formula	symmetry	case	functional	AMSET hole drift mobility at T = 600 K [cm²/Vs]	second-best-axis μ_p at 600 K computed with AMSET [cm²/Vs]	fraction of hole scattering due to polar phonons in the pure crystal at 600 K [%]	intrinsic hole–polar-phonon scattering rate at 600 K [per ps]	hole mobility at p = 10¹⁹ cm⁻³ and 600 K (AMSET) [cm²/Vs]	AMSET electrical conductivity at 600 K for a hole concentration of 10¹⁹ cm⁻³ [S/cm]
ordered Hg0.75Zn0.25S	No. 121	temperature: 600, bands: hse06, carriers: holes, doping: 19	AMSET without the carriers' screening of phonons (r²SCAN's bands fitted to HSE06's, with spin-orbit coupling)	8	8	91	255.0	8	12